At the DFT-r2SCAN level, Mn2Rh5SnB2 (space group P4/mbm) shows a convex hull distance ΔE$_{hull}$ of 0.0 meV atom⁻¹, an E$_{coh}$ of 5.45 eV atom⁻¹, a DOS at the Fermi level of 0.19 per eV per atom, a γ$_{bare}$ of 4.6 mJ/(mol K²), a density of 9.57 g/cm3 and an E$_{form}$ (SOC) of -0.515 eV atom⁻¹.
At the DFT-r2SCAN level, K2 O12 Ta3 W1 (space group No. 166) shows a convex hull distance ΔE$_{hull}$ of 96 meV atom⁻¹, an E$_{coh}$ of 6.43 eV atom⁻¹, a DOS at the Fermi level of 0.38 per eV per atom, a γ$_{bare}$ of 16.0 mJ/(mol K²), a density of 5.87 g/cm3 and an E$_{form}$ (SOC) of -2.671 eV atom⁻¹.
According to r2SCAN+rVV10, Nb1 Ta2 Te6 (space group No. 12) has a convex hull distance ΔE$_{hull}$ of 0.0 meV atom⁻¹, an E$_{coh}$ of 4.75 eV atom⁻¹, a DOS at the Fermi level of 0.36 per eV per atom, a γ$_{bare}$ of 7.56 mJ/(mol K²), a density of 8.42 g/cm3 and an E$_{form}$ (SOC) of -0.473 eV atom⁻¹.
At the DFT-r2SCAN level, Cu1 Ni5 Te8 (space group No. 216) shows a convex hull distance ΔE$_{hull}$ of 6 meV atom⁻¹, an E$_{coh}$ of 3.44 eV atom⁻¹, a DOS at the Fermi level of 0.59 per eV per atom, a γ$_{bare}$ of 19.6 mJ/(mol K²), a density of 7.40 g/cm3 and an E$_{form}$ (SOC) of -0.197 eV atom⁻¹.